DFT results

[r2SCAN+U+rVV10] Cd3VCl8 in R-3m: vertical distance between the top and bottom atoms of a layer = 2.92 angstrom, layer strain upon isolation from the bulk = -0.2 %, bulk layer spacing d = 5.80 angstrom, shortest interlayer contact distance d_min = 3.62 angstrom
[r2SCAN+rVV10] triclinic C12H10Cl2CsN2O4 in P-1: vertical distance between the top and bottom atoms of a layer = 13.31 angstrom, bulk layer spacing d = 11.68 angstrom, shortest interlayer contact distance d_min = 2.38 angstrom
[r2SCAN+rVV10] monoclinic HfTeSe4 in P2/m: vertical distance between the top and bottom atoms of a layer = 3.19 angstrom, layer strain upon isolation from the bulk = 0.0 %, bulk layer spacing d = 6.17 angstrom, shortest interlayer contact distance d_min = 3.72 angstrom
[r2SCAN+rVV10] NbS3 in Cmcm: vertical distance between the top and bottom atoms of a layer = 5.87 angstrom, bulk layer spacing d = 8.95 angstrom, shortest interlayer contact distance d_min = 3.54 angstrom
[r2SCAN+rVV10] tetragonal NbBaAs in P4/nmm: vertical distance between the top and bottom atoms of a layer = 6.57 angstrom, layer strain upon isolation from the bulk = 0.4 %, bulk layer spacing d = 11.07 angstrom, shortest interlayer contact distance d_min = 5.22 angstrom
[r2SCAN+rVV10] orthorhombic MnOSe in Pnma: vertical distance between the top and bottom atoms of a layer = 2.93 angstrom, layer strain upon isolation from the bulk = -0.2 %, bulk layer spacing d = 5.39 angstrom, shortest interlayer contact distance d_min = 3.40 angstrom
[r2SCAN+rVV10] ZrCl in R-3m: vertical distance between the top and bottom atoms of a layer = 5.85 angstrom, layer strain upon isolation from the bulk = 0.0 %, bulk layer spacing d = 8.88 angstrom, shortest interlayer contact distance d_min = 3.63 angstrom
[r2SCAN+rVV10] PaHBr2 in R3m: vertical distance between the top and bottom atoms of a layer = 4.10 angstrom, layer strain upon isolation from the bulk = 0.0 %, bulk layer spacing d = 7.23 angstrom, shortest interlayer contact distance d_min = 3.85 angstrom